Computed values

Mo3 Nb4 V2 in P-3m1, #164
functional: r2SCAN+SOC
mean density of states in a window of roughly ±0.2 eV centred on E_F: 1.029 states/eV per atom

TiPt2Al5 in I4/mmm
functional: r2SCAN+SOC
mean density of states in a window of roughly ±0.2 eV centred on E_F: 0.283 states/eV per atom

Cs2 Pb1 S4 Zn2 in C2/m, #12
functional: r2SCAN
electron effective mass m*: 0.50 m0

Rh1 Zn4 Zr1 in F-43m, #216
functional: r2SCAN
N_4d(E_F) of Zr in states/(eV·Zr atom): 3.17
N_4d(E_F) of Rh in states/(eV·Rh atom): 1.26
N_3d(E_F) of Zn in states/(eV·Zn atom): 0.031